According to PET-OMat-S (machine-learned potential), orthorhombic Co1 Fe2 Pt2 Ru3 (Pmm2, #25) has a unit cell volume (8 atoms) of 105.6 Å³ and a volume per atom of 13.21 Å³.
According to GGA-PBEsol, Rh2AlSi2 (P-3m1) has a cell volume (5 atoms) of 71.68 Å³ and a volume per atom of 14.34 Å³.
At the r²SCAN level, tetragonal Ir1 Li1 Sn4 (I4/mcm, #140) shows a volume of the conventional unit cell of 499.9 Å³, a number of atoms in the cell of 24 and a volume per atom of 20.83 Å³.
At the r²SCAN level, orthorhombic Lu2 O4 Pd1 (Cmce, #64) shows a unit cell volume of 351.4 Å³ and a number of formula units Z of 4.
At the PET-MAD-S 1.6 (machine-learned potential) level, orthorhombic Ag2 S1 (Cmcm, #63) shows a unit-cell volume of 243.6 Å³ and a number of atoms in the cell of 12.
According to r²SCAN, ZrTiAs (I4/mmm) has a unit cell volume of 212.3 Å³ and a number of formula units Z of 4.
At the B1WC level, trigonal ordered Hg0.5Zn0.5Te (P3m1, #156) shows a volume of the unit cell of 123.2 Å³ and a number of atoms in the cell of 4.
According to rev-vdW-DF2, PtSnWS6 (C2) has a volume of the unit cell of 383.3 Å³ and a number of atoms in the cell of 18.